Simulation summary

We ran SCAN on cubic LaFeF₆ [Fm3̄m] and found that its magnetic moment is 0.62 Bohr magnetons per atom.
We ran r²SCAN+U on Sr5FeTi4O15 [C2/m] and found that its magnetic moment is 0.00 Bohr magnetons per atom.